copper indium diselenide (110)/cubic copper(I) iodide (110) heterointerface by r²SCAN+rVV10 with dielectric-dependent hybrid r²SCAN band edges (remark: not checked against measurements) -> ΔEv (film relative to the substrate) 0.20 eV, ΔEc (film relative to the substrate) -1.97 eV